Computed values

Formula, Symmetry, Method, Result
SrSn4Se6, P1, r2SCAN+rVV10, cell volume V 325.8 Å³; number of atoms in the cell 11
In2Te, Cmcm, r²SCAN, cell volume V 368.4 Å³; number of atoms in the cell 12
Mg8Ru4AlIn3, Imm2, PET-OMat-S (machine-learned potential), cell volume V 615.4 Å³; number of formula units Z 2; volume per atom 19.23 Å³
Cu3Nb4O13, P-1, r²SCAN, cell volume V 281.0 Å³; number of atoms in the cell 20
CuAlO2, C2/m, MACE-MPA-0 (machine-learned potential), cell volume V (8 atoms) 82.55 Å³
AgPN2, I-42d, MS0, cell volume V 175.8 Å³; number of formula units Z 4
BaCaTi2O6, Pmm2, r²SCAN, cell volume V 123.9 Å³; number of formula units Z 1
V2AlC, R3m, PET-OMat-S (machine-learned potential), cell volume V (hexagonal axes) 144.4 Å³; number of atoms in the cell 12